DFT results

We ran DFT (r2SCAN) on Be<sub>2</sub>GeSiAs<sub>4</sub> in I-4, no. 82 (remark: signs depend on the cell's orientation) and found that its piezoelectric strain coefficient d<sub>14</sub> is -2.2 pC/N, its piezoelectric strain coefficient d<sub>15</sub> is -0.1 pC/N, its piezoelectric strain coefficient d<sub>31</sub> is -0.2 pC/N and its piezoelectric strain coefficient d<sub>36</sub> is -2.0 pC/N.
We ran DFT (r2SCAN) on MgPtPuO<sub>6</sub> in P-31c, no. 163 and found that its m<sub>e</sub>* is 32.00 m_e.
When Mn2N in P42/mnm is calculated with DFT (r2SCAN), the magnetic moment per atom is 0.00 μB per atom.
We ran DFT (r2SCAN) on tetragonal YOF in P4/nmm and found that its average linear thermal expansion coefficient at 1000 K is 14.7 ×10⁻⁶ K⁻¹.